| Crystal | Space group | Method | Result |
|---|---|---|---|
| Ga2Sn2S5 | Pna21 | DFT (r2SCAN) | volume of the conventional unit cell (Z = 4) 871.9 Å³ |
| HfMg2SiO6 | R3 | DFT-PBE | volume of the conventional unit cell (hexagonal axes) 310.8 Å³; number of formula units Z 3; volume per atom 10.36 Å³ |
| AlGaMg | I4mm | DFT (r2SCAN) | volume of the conventional unit cell 108.4 Å³; number of atoms in the cell 6 |
| ordered Cd0.6Hg0.4S | Imm2 | DFT-PBEsol | volume of the conventional unit cell (20 atoms) 501.9 Å³ |
| Pb5C4Ge | I-4m2 | hybrid DFT (HSE06) | volume of the conventional unit cell (20 atoms) 415.2 Å³ |
| Ni4GeAs | Pnma | DFT (r2SCAN) | volume of the conventional unit cell (24 atoms) 286.6 Å³; volume per atom 11.94 Å³ |
| half-Heusler SnCuMg | - | DFT (r2SCAN) | volume of the conventional unit cell 235.8 Å³; number of atoms in the cell 12 |
| Hf3TiGe7TcF32 | Cm | optB88-vdW | volume of the conventional unit cell (Z = 2) 1345 Å³ |